Simulation summary

## orthorhombic CdBeTe2 in #26
r²SCAN results
NLO coefficient d_powder: 19.5 pm/V
d_max for E(2ω) ∥ E(ω): 41.3 pm/V
Miller's ratio: 0.081 pm/V